Computed values

| Compound | Space group | expt. | Theory | Result |
|---|---|---|---|---|
| Co$_{2}$Pt$_{2}$GeSi | #99 | - | r2SCAN | Curie temperature (Tc) 225 K; mean-field ordering temperature 451 K; Weiss temperature θ$_{W}$ 451 K; magnon band width 600 meV |
| VOF (vanadium(III) oxyfluoride) | #31 | VOF (rutile, P42/mnm): Curie-Weiss temperature = -10 K | r2SCAN+U | Curie temperature (Tc) 185 K; mean-field ordering temperature 270 K; Weiss temperature θ$_{W}$ 269 K; magnon band width 123 meV; stiffness constant D in the magnon dispersion E = Dq² 111 meV Å²; micromagnetic exchange constant 2.7 pJ/m |